YHf₂Zr₃N₆ (C2/m); r2SCAN meta-GGA; luminous transmittance of a 10 nm thick film 72 %; energy width ΔE of the hyperbolic window 0.00 eV; average interband contribution to Im(ε) in the 800–2500 nm range 24
BaSrAu₂Ga₂ (P3̄m1); r2SCAN meta-GGA; luminous transmittance of a 10 nm thick film 42 %; energy width ΔE of the hyperbolic window 0.00 eV; average interband contribution to Im(ε) in the 800–2500 nm range 23
KRhHfS₃ (P2₁/m); r2SCAN meta-GGA; luminous transmittance of a 10 nm thick film 71 %; energy width ΔE of the hyperbolic window 0.20 eV; average interband contribution to Im(ε) in the 800–2500 nm range 7.9
MgHf2ZrN4 (Imma); r2SCAN meta-GGA; luminous transmittance of a 10 nm thick film 77 %; energy width ΔE of the hyperbolic window 0.00 eV; average interband contribution to Im(ε) in the 800–2500 nm range 5.8